Simulation summary

cubic PdPt3 [Fm-3m] was studied in GGA-PBEsol, where its conventional cell volume (Z = 4) equals 240.0 Å³ and its volume per atom equals 15.00 Å³. beta-PdBi2 was studied in optB86b-vdW, where its volume of the conventional unit cell (Z = 2) equals 148.1 Å³. Within GGA-PBE, tetragonal ordered SrHf0.5Ti0.5O3 [P4/mmm] is found to have a unit cell volume of 132.1 Å³ and a number of atoms in the cell of 10. Within rev-vdW-DF2, monoclinic Hf2ZrS2Se2Te2 [C2/m] is found to have a conventional cell volume of 482.0 Å³ and a number of atoms in the cell of 18. Within r²SCAN+U+rVV10, trigonal K2NiCoCl6 [P-3m1] is found to have a unit cell volume of 235.1 Å³ and a number of atoms in the cell of 10. Within GGA-PBEsol, Mo2Cu3Ag3 [Amm2] is found to have a cell volume V (Z = 2) of 233.3 Å³ and a volume per atom of 14.58 Å³. Within HSE12s, orthorhombic VWAuPt [Pmmm] is found to have a unit cell volume (4 atoms) of 59.79 Å³. Within r²SCAN, hexagonal SrRu2Al9 [P6/mmm] is found to have a volume of the conventional unit cell of 226.8 Å³ and a number of formula units Z of 1.